Simulation summary

* Ba2Cu2NiF12 [P-1]: r²SCAN+U and HSE06 high-frequency dielectric constant 3.28, vibrational part of the static dielectric constant 5.90, n 1.81, refractive index anisotropy (Δn) 0.212, sub-bandgap reflectance 0.083, electronic polarizability 23.1 Å³ per formula unit
* Ti2TaSb [P4/mmm]: DFT (PBEsol) orientationally averaged ρλ figure of merit 13.28 10⁻¹⁶ Ω m², ρλ figure of merit for basal-plane transport 14.26 10⁻¹⁶ Ω m², ρ0λ along c 11.66 10⁻¹⁶ Ω m², Hill-averaged Poisson ratio 0.271, longitudinal wave velocity of the polycrystalline aggregate 5.209 km s⁻¹, speed of sound (shear waves, polycrystal) 2.922 km s⁻¹
* MoWAg2CuAl3 [P4mm], 1 + 1 superlattice: DFT-LDA (remark: doubtful: it includes the strain energy of another functional's geometry) E_f 0.16 eV atom⁻¹
* DyNbO4 [I41/a], substitutional zirconium impurity at the dysprosium site: r²SCAN with HSE06 band edges (remark: further charges may be stable) 0–0 transition energy for hole capture starting from charge state 0 4.37 eV, reorganisation energy λ for hole capture by a centre of charge 0 0.90 eV, average phonon energy ⟨ħω⟩ for hole trapping at a defect of charge 0 76 meV, lower bound on the HR factor for hole capture at charge 0 11.9, classical energy barrier for hole capture by multiphonon emission at charge 0 3.34 eV, emission maximum assuming radiative hole capture by a center of charge 0 3.47 eV